Calculations on Pt1 Se2 Te2 Zr1 in P3m1, No. 156 with rVV10 yield a softest optical mode frequency at q = 0 (negative if unstable) of 27.26 cm⁻¹.
With rev-vdW-DF2, we obtain for a sheet of PtSSe in P-3m1 (4 layers) a cleavage energy of 0.4 J/m^2.
Calculations on Co1 Cu4 Pt3 in C2/m, No. 12 with SevenNet-l3i5 (machine-learned potential) (remark: without LO-TO splitting) yield a highest-frequency Γ mode without LO–TO splitting of 257 cm⁻¹.
With DFT-r2SCAN, we obtain for Ca1 Ge1 Mn2 N4 in P3121, No. 152 a density ρ of 4.71 g/cm3, an E_compound − E_competing phases of 146 meV atom⁻¹, a cohesive energy of the solid of 4.50 eV per atom and a Fermi-level density of states of 0.11 per eV per atom.
Calculations on ordered HgS0.25Te0.75 in R3m, No. 160 with PET-OMat-S (machine-learned potential) yield a shear modulus (VRH average) of 13.52 GPa, an E_VRH of 35.97 GPa, a C11 of 57.15 GPa, a C12 of 24.74 GPa, a C13 of 23.35 GPa and a C33 of 60.76 GPa.
With DFT-HSE06, we obtain for Ba6Al2O9 in I4/m a calculated band-gap energy of 4.1 eV.
Calculations on Ca1 F6 Mn1 in C2/m, No. 12 with DFT-PBEsol yield a net magnetic moment μ of 0.4 μ_B/atom.
With DFT-r2SCAN, we obtain for Ir1 O6 Sr2 Zn1 in P-1, No. 2 a spacing between the uppermost valence band and the next one of like spin of 0.32 eV.